DFT results

Formula, Space group, Functional, Result
ZnHg4Se4Te, "Imm2, no. 44", PBEsol, volume of the unit cell 574.5 Å³; number of formula units Z 2
Ga2La, "P6/mmm, no. 191", r2SCAN, volume of the unit cell (Z = 1) 71.68 Å³
potassium cuprate(III), "Pnma, no. 62", r²SCAN+U, volume of the unit cell 280.3 Å³; number of atoms in the cell 16
half-Heusler CoVSb, -, r2SCAN, volume of the unit cell 196.3 Å³; number of atoms in the cell 12
C44H34N2Se6, "P-1, no. 2", rVV10, volume of the unit cell (Z = 1) 884.4 Å³
Sn2Ag3Li3, "R3m, no. 160", CHGNet 0.3.0 (machine-learned potential), "volume of the unit cell (hexagonal axes, Z = 3) 440.6 Å³; volume per atom 18.36 Å³"
LiCaLuF6, P3, PBEsol, volume of the unit cell (Z = 1) 99.86 Å³
CdZnSeS, R3m, r2SCAN, volume of the unit cell (hexagonal axes) 287.2 Å³; number of formula units Z 3; volume per atom 23.93 Å³
ZnBa, "Cmcm, no. 63", r2SCAN, volume of the unit cell 278.8 Å³; number of atoms in the cell 8; volume per atom 34.85 Å³
ZnSc, "Fd-3m, no. 227", PET-MAD-S 1.6 (machine-learned potential), volume of the unit cell (Z = 8) 286.1 Å³
Ru2ZnO6, "P4_2/mnm, no. 136", r2SCAN, volume of the unit cell (Z = 2) 191.3 Å³
P4S5, P21/m, r²SCAN+D4, volume of the unit cell 417.8 Å³; number of formula units Z 2; volume per atom 23.21 Å³
ZnAs2, P21/c, r²SCAN+rVV10, volume of the unit cell (Z = 8) 550.6 Å³
BaSrHfZrO6, P42/mmc, SevenNet-0+D3(BJ) (machine-learned potential), volume of the unit cell 291.4 Å³; number of formula units Z 2; volume per atom 14.57 Å³
LaCo2As2, I4/mmm, SevenNet-0 (machine-learned potential), volume of the unit cell (10 atoms) 174.4 Å³; volume per atom 17.44 Å³
Zr3ZnN, "Pmmm, no. 47", r2SCAN, volume of the unit cell 88.50 Å³; number of formula units Z 1
silver aluminum selenide, "R3m, no. 160", PBEsol+D3(BJ), volume of the unit cell (hexagonal axes) 286.6 Å³; number of formula units Z 3
La3Sn4Ge2, C2/m, MACE-MPA-0 (machine-learned potential), volume of the unit cell (Z = 2) 504.9 Å³
PbGe2Si3C6, "P31m, no. 157", PBEsol, volume of the unit cell 143.4 Å³; number of formula units Z 1
ordered Zr0.5Ti0.5N, "P3m1, no. 156", r2SCAN, volume of the unit cell 129.8 Å³; number of atoms in the cell 12; volume per atom 10.81 Å³
Sr3GeO, "Imma, no. 74", r²SCAN+D3(BJ), volume of the unit cell 505.9 Å³; number of atoms in the cell 20
SnBrCl, "Pnma, no. 62", r²SCAN+rVV10, volume of the unit cell 329.2 Å³; number of atoms in the cell 12
C4Cl3CoO4Ge, "R3, no. 146", HSE06+D3, "volume of the unit cell (hexagonal axes, 39 atoms) 795.1 Å³; volume per atom 20.39 Å³"
ZnAgMn, "P4/nmm, no. 129", PET-OMat-S (machine-learned potential), volume of the unit cell (6 atoms) 88.28 Å³; volume per atom 14.71 Å³
Rb2Np2TiS6, C2/m, r²SCAN+rVV10, volume of the unit cell 613.6 Å³; number of atoms in the cell 22; volume per atom 27.89 Å³
zinc blende indium antimonide, -, LDA, volume of the unit cell (Z = 4) 267.5 Å³
B4NAs3, "R3m, no. 160", PBE, volume of the unit cell (hexagonal axes) 289.8 Å³; number of atoms in the cell 24
NiCuKF5, "Imma, no. 74", PBE+U, volume of the unit cell (32 atoms) 465.0 Å³
Ru3Gd, "Pm-3m, no. 221", PET-OMat-S (machine-learned potential), volume of the unit cell (4 atoms) 66.66 Å³; volume per atom 16.67 Å³
CdMg2Sb2, "P4_2/nmc, no. 137", r²SCAN+rVV10, volume of the unit cell (40 atoms) 1173 Å³
TcTa, "Pm-3m, no. 221", r2SCAN, volume of the unit cell (Z = 1) 31.88 Å³
Ta3TiC4, "Pm-3m, no. 221", PBEsol, volume of the unit cell 85.68 Å³; number of formula units Z 1